First-principles data

* intermetallic LaMg2Cu2 [C2/m]: r2SCAN bare plasma frequency ωpl 4.17 eV, RMS Fermi velocity 5.46 ×10⁵ m/s, ρ·λ 16.6 ×10⁻¹⁶ Ω m², min. plasma freq. 3.44 eV, Drude plasma energy (maximum over directions) 4.92 eV, electrical resistivity times electron mean free path (ρ·λ) for transport along the best axis 12.3 ×10⁻¹⁶ Ω m²
* intermetallic NiAuGa [Cmcm]: r2SCAN width of the hyperbolic region 0.00 eV, mean interband ε″ (800–2500 nm) 37
* CaRuCdH6 [Cm]: PET-OMAD-S+D3(BJ) (machine-learned potential) lowest optical-branch frequency at the BZ center (negative for an imaginary mode) -38.90 cm⁻¹
* intermetallic Au7Co [Fm-3m]: PBEsol (remark: not the ground state) density of states within about 0.2 eV of the Fermi energy 0.822 states/eV per atom, spin polarisation of the electronic states near the Fermi level -57.40 %, max. atomic spin moment ms 1.818 μB
* CsCr(CO3)2 [R-3]: r2SCAN + spin-orbit coupling spin contribution to the magnetization 0.25 T
* intermetallic MgGa12Al6 [R-3m]: r2SCAN principal component of the electric field gradient at the magnesium site -2.37 ×10²¹ V/m², asymmetry parameter of the electric field gradient at Mg 0.00, absolute value of eQV_zz/h at the magnesium nucleus 11.4 MHz, highest pure quadrupole resonance frequency of magnesium 3.42 MHz, principal component of the electric field gradient at the aluminum site 0.69 ×10²¹ V/m², asymmetry parameter of the electric field gradient at Al 0.46
* NbNiPd [Cmcm]: r2SCAN avg. Bader vol. (Nb) 13.4 Å³, avg. Bader vol. (Ni) 13.0 Å³, avg. Bader vol. (Pd) 16.1 Å³
* Hf7Cu10 [Cmce], (101) surface: r2SCAN surface energy σ 2.1 J/m^2
* intermetallic Ti5VRhNi [Pmm2]: HISS calculated Eg 0.0 eV
* intermetallic Ag3Zn [P6_3/mmc]: r2SCAN principal component of the electric field gradient at the silver site -1.55 ×10²¹ V/m², asymmetry parameter of the electric field gradient at Ag 0.95, principal component of the electric field gradient at the zinc site -0.66 ×10²¹ V/m², asymmetry parameter of the electric field gradient at Zn 0.00, absolute value of eQV_zz/h at the zinc nucleus 1.96 MHz, highest pure quadrupole resonance frequency of zinc 0.587 MHz
* C16H13BrN4O4S [P-1]: r2SCAN+rVV10 calculated Eg 1.7 eV
* Ge5Si11 [P1], N on Ge's site, site 1a at 0.0 0.87 0.37: r2SCAN with HSE06 band edges FWHM at 300 K of the luminescence from hole capture by a centre of charge -1 0.29 eV